Calculated properties

* Hg₃WO₅ (mercury tungsten oxide) (P3): r²SCAN net moment per formula unit 0.00 μB
* AgBiCr₂O₈ (silver bismuth chromium oxide) (I4̄): r2SCAN+rVV10 net magnetic moment 0.00 μB/formula unit
* Sr₂Hg₂Nb₃O₁₀ (strontium mercury niobium oxide) (I4/mmm): r2SCAN+rVV10 magnetic moment per formula unit 0.00 μB
* Cs₂KCuF₆ (cesium potassium copper fluoride) (Fm3̄m): HSE (remark: other calculations of this phase find no net moment) magnetic moment 2.0 μB per formula unit
* Be1 Cd1 N4 Si2 (I4̄): r²SCAN total magnetic moment per formula unit 0.00 μB
* LuNbO₄ (lutetium niobium oxide) (I4₁/amd): r²SCAN net moment 0.00 μB/formula unit
* Cu2 In2 S6 Si1 (Cc): HSE net magnetic moment 0.00 μB/formula unit
* TiMnAg₆ intermetallic (P4/mmm): BEEF-vdW (remark: another spin order may be lower) magnetic moment 6.69 μB/formula unit
* KAlTe₂ (potassium aluminum telluride) (I4/mcm): r²SCAN magnetic moment 0.00 μB per formula unit
* CuMgAuO₂ (copper magnesium gold oxide) (Amm2): r²SCAN (remark: the magnetic order is undecided) total magnetic moment 0.00 μB/formula unit
* Sr₂Ir₂O₇ (strontium iridium oxide) (Fd3̄m): r²SCAN (remark: the magnetic order is undecided) total magnetic moment per formula unit 1.02 μB
* TlSb (thallium antimonide) (C2/m): r²SCAN total magnetic moment 0.00 μB per formula unit
* VSnS3Se (P3m1): r2SCAN+rVV10 (remark: another spin order may be lower) magnetic moment per formula unit 1.0 μB
* Ca4PdGa (C2/c): r²SCAN net magnetic moment 0.34 μB per formula unit
* SrAl₂O₄ (strontium aluminum oxide) (P2₁/c): HSE total magnetic moment 0.00 μB/formula unit
* FeCo₄In₅ intermetallic (P4/mmm): GGA-PBEsol (remark: other calculations of this phase find no net moment) magnetic moment 3.28 μB per formula unit
* BaCrF₅ (barium chromium fluoride) (P2₁2₁2₁): r2SCAN+rVV10 net moment 0.00 μB per formula unit
* Na2MgGeO4 (I-4): r²SCAN total spin moment 0.00 μB per formula unit
* rock-salt BaO (Fm3̄m): LDA net moment per formula unit 0.00 μB
* Fe2IrRh6 (C2/m): r²SCAN (remark: other calculations of this phase find no net moment) net moment per formula unit 6.81 μB
* Ag3InF6 (R-3): r2SCAN+rVV10 magnetic moment per formula unit 0.00 μB
* PdPtCuGa (I-4m2): r²SCAN net moment 0.00 μB/formula unit
* NaNdSe₂ (sodium neodymium selenide) (R3̄m): PBEsol+U (remark: other calculations of this phase find no net moment) total spin moment 3.0 μB/formula unit
* Sc2Cr4Si3C3 (C2/c): r²SCAN total spin moment 0.00 μB per formula unit